Simulation summary

r2SCAN meta-GGA gives HfTaCu₂Si₄ in P4mm a CIELAB lightness L* of 79, a redness (a*) of 3, a CIE 1976 b* coordinate of 4 and a chroma C* of 5.
r²SCAN+rVV10 with HSE06 band edges gives the Ba₃P₄(110)/CuGaO₂(011̄2) heterointerface a valence band offset of Ba₃P₄ with respect to CuGaO₂ of 1.24 eV and a conduction band offset of Ba₃P₄ with respect to CuGaO₂ of -0.13 eV.
r2SCAN meta-GGA predicts that Ca₂Rh₂Ga₃Sn in Cm has an elastic shear modulus of 33.4 GPa, a Young's modulus of 85.8 GPa, a negative ratio of transverse to axial strain of 0.28, a ρ_calc of 6.44 g/cc, a hydrostatic bulk modulus of 61.0 GPa and a universal elastic anisotropy index of 1.1.
r²SCAN+rVV10 predicts that Si–Zn–O glass (29.3 at.% Si, 6 at.% Zn and 64.7 at.% O) (remark: a learned potential made the glass; the cells have voids) has an ε∞ of 2.25 and a static dielectric constant κ of 4.87.
PET-OMat-S (machine-learned potential) gives ordered In₀.₆Al₀.₄P in I4̄m2 a Voigt–Reuss–Hill shear modulus of 37.15 GPa, a polycrystalline Young's modulus (Hill) of 94.21 GPa, a c11 of 125.1 GPa, a c12 of 28.01 GPa, a c13 of 51.06 GPa and a c33 of 98.61 GPa.
RPBE gives the (221) surface of Pt5Ga3 in Cmmm (remark: on (221), nearest to Ga and Pt) a DFT-RPBE CO₂ dissociation barrier starting from the gas-phase molecule of 1.09 eV, a RPBE transition-state energy for CO₂ dissociation of 1.09 eV and an E_ads(dissociated CO₂, adjacent fragments, RPBE) of 0.39 eV.
r2SCAN meta-GGA gives Sc4InAl3 in Pmma a 3d-projected electron count per Sc site in the occupied bands of 1.9, a mean energy of the filled scandium 3d states measured from the Fermi level of -1.69 eV, a 5s-projected electron count per In site in the occupied bands of 1.1, a mean energy of the filled indium 5s states measured from the Fermi level of -6.32 eV, a 5p-projected electron count per In site in the occupied bands of 2.5 and a mean energy of the filled indium 5p states measured from the Fermi level of -2.81 eV.
r²SCAN+U predicts that PdCrTaO₆ in P4₂nm has a ΔE_hull of 15 meV per atom, a ρ_calc of 7.44 g/cc and a formation energy per atom including spin-orbit coupling of -2.088 eV atom⁻¹.
r²SCAN+rVV10 gives Cs₂KScSb₂ in Ibam a principal EFG component Vzz at the Cs site of 5.46 ×10²¹ V/m², a ηQ(Cs) of 0.91, a Cs NQCC (absolute value) of 0.453 MHz, a highest nuclear quadrupole resonance frequency of cesium of 0.088 MHz, a principal EFG component Vzz at the K site of -3.10 ×10²¹ V/m² and a ηQ(K) of 0.30.
r2SCAN meta-GGA predicts that La₂Ir₄SnSb₃ in P4̄m2 has a ħω_p (intraband, unscreened) of 3.52 eV, a smallest principal Drude plasma energy ħω_p of 2.88 eV, an energy of the lowest plasmon mode of 16.08 eV, a percentage of solar radiation absorbed by an opaque slab of 51 %, a daylight transmittance of a 10 nm film of 31 % and a width of the photon-energy range with hyperbolic dispersion of 0.00 eV.
r2SCAN meta-GGA predicts that Sr₃Ca₂Al₉ in R3̄m has a ħω_p (intraband, unscreened) of 3.29 eV, a smallest principal Drude plasma energy ħω_p of 1.58 eV, an energy of the lowest plasmon mode of 12.27 eV, a percentage of solar radiation absorbed by an opaque slab of 39 %, a daylight transmittance of a 10 nm film of 20 % and a width of the photon-energy range with hyperbolic dispersion of 0.00 eV.
r2SCAN meta-GGA predicts that Fe₂TiAl in Fm3̄m has a V/N of 12.4 A^3/atom.